Calculated properties

Calculations on CeYO2Se (#8) with r²SCAN yield an E_hull of 0.0 meV per atom, a cohesive energy of 6.63 eV atom⁻¹ and a volumetric mass density of 5.71 g cm⁻³.

Calculations on Rb3Ca2NpO6 (#12) with r²SCAN yield an E_hull of 0.0 meV per atom, a cohesive energy of 5.00 eV atom⁻¹, a volumetric mass density of 5.41 g cm⁻³ and a formation energy with SOC of -2.699 eV atom⁻¹.

With r²SCAN, we obtain for Mg2Si2As3P (#5) an E_hull of 2 meV per atom, a cohesive energy of 3.54 eV atom⁻¹ and a volumetric mass density of 3.29 g cm⁻³.

With r2SCAN+U, we obtain for Rb2CeMnO4 (#10) an E_hull of 57 meV per atom and a volumetric mass density of 5.38 g cm⁻³.

Calculations on silicon(IV) selenide (#14) with r2SCAN+rVV10 yield an E_hull of 0.0 meV per atom, a cohesive energy of 3.91 eV atom⁻¹ and a volumetric mass density of 3.65 g cm⁻³. As measured, SiSe2 (phase not stated) has a cohesive energy of 3.61 eV per atom (heats of formation) and a density of 3.665 g/cm³.

Calculations on Ac6CdSi2S14 (#143) with r2SCAN+rVV10 yield an E_hull of 0.0 meV per atom, a cohesive energy of 5.37 eV atom⁻¹, a volumetric mass density of 5.66 g cm⁻³ and a formation energy with SOC of -2.019 eV atom⁻¹.

Calculations on Fr2Pd3Te4 (#69) with r2SCAN+rVV10 yield an E_hull of 0.0 meV per atom, a volumetric mass density of 6.99 g cm⁻³ and a formation energy with SOC of -0.723 eV atom⁻¹.

With r2SCAN+U, we obtain for VP4O12 (#60) an E_hull of 14 meV per atom and a volumetric mass density of 2.61 g cm⁻³.

Calculations on (NH4)2Se2 (#38) with r2SCAN+rVV10 yield an E_hull of 0.0 meV per atom, a cohesive energy of 3.11 eV atom⁻¹ and a volumetric mass density of 2.19 g cm⁻³.

With r2SCAN+U, we obtain for graftonite-type manganese(II) orthophosphate an E_hull of 0.0 meV per atom and a volumetric mass density of 3.76 g cm⁻³. Experiment gives Mn3(PO4)2 (phase not stated) a density of 3.798 g/cm³ (X-ray cell).

With r²SCAN, we obtain for KCaCoH6 (F-43m) an E_hull of 0.0 meV per atom, a cohesive energy of 2.84 eV atom⁻¹ and a volumetric mass density of 2.45 g cm⁻³.

With r2SCAN+rVV10, we obtain for BiCrSe3 (#11) an E_hull of 60 meV per atom, a cohesive energy of 3.46 eV atom⁻¹, a volumetric mass density of 6.61 g cm⁻³ and a formation energy with SOC of -0.535 eV atom⁻¹.

Calculations on Na2MgZnF6 (#14) with r²SCAN yield an E_hull of 2 meV per atom, a cohesive energy of 4.20 eV atom⁻¹ and a volumetric mass density of 3.66 g cm⁻³.

With r2SCAN+rVV10, we obtain for KLiTlCl3 (#11) an E_hull of 47 meV per atom, a cohesive energy of 3.30 eV atom⁻¹, a volumetric mass density of 3.39 g cm⁻³ and a formation energy with SOC of -1.800 eV atom⁻¹.

With r2SCAN+rVV10, we obtain for Fr3Rb2AuSb2 (#166) an E_hull of 0.0 meV per atom, a volumetric mass density of 6.16 g cm⁻³ and a formation energy with SOC of -0.583 eV atom⁻¹.

Calculations on Sm6IO12 (#148) with r²SCAN yield an E_hull of 30 meV per atom, a volumetric mass density of 7.19 g cm⁻³ and a formation energy with SOC of -3.062 eV atom⁻¹.

Calculations on Tl2GeF4 (#42) with r²SCAN yield an E_hull of 96 meV per atom, a cohesive energy of 3.68 eV atom⁻¹, a volumetric mass density of 5.83 g cm⁻³ and a formation energy with SOC of -1.969 eV atom⁻¹.

With r2SCAN+rVV10, we obtain for W2MoTe4Se2 (#156) an E_hull of 75 meV per atom, a cohesive energy of 4.52 eV atom⁻¹, a volumetric mass density of 8.48 g cm⁻³ and a formation energy with SOC of -0.249 eV atom⁻¹.

Calculations on C14H12N2NiO2 (#14) with r2SCAN+rVV10 yield an E_hull of 174 meV per atom, a cohesive energy of 5.19 eV atom⁻¹ and a volumetric mass density of 1.75 g cm⁻³.

Calculations on BaSrNp2O6 (#65) with r²SCAN yield an E_hull of 49 meV per atom, a cohesive energy of 6.34 eV atom⁻¹, a volumetric mass density of 7.93 g cm⁻³ and a formation energy with SOC of -3.386 eV atom⁻¹.

With r2SCAN+rVV10, we obtain for C8H14AgNO5S (#2) an E_hull of 157 meV per atom, a cohesive energy of 4.44 eV atom⁻¹ and a volumetric mass density of 2.13 g cm⁻³.

With r2SCAN+rVV10, we obtain for Rb2Na3I5 (#12) an E_hull of 22 meV per atom, a cohesive energy of 2.78 eV atom⁻¹, a volumetric mass density of 3.67 g cm⁻³ and a formation energy with SOC of -1.531 eV atom⁻¹.

Calculations on U2SeS3 (#166) with r2SCAN+rVV10 yield an E_hull of 122 meV per atom, a cohesive energy of 5.63 eV atom⁻¹, a volumetric mass density of 6.54 g cm⁻³ and a formation energy with SOC of -1.641 eV atom⁻¹.

With r²SCAN, we obtain for gamma-barium aluminum pentafluoride an E_hull of 9 meV per atom, a cohesive energy of 5.49 eV atom⁻¹ and a volumetric mass density of 4.59 g cm⁻³. In experiments on BaAlF5 (α, orthorhombic, P212121), the density is 4.53 g/cm³ (powder).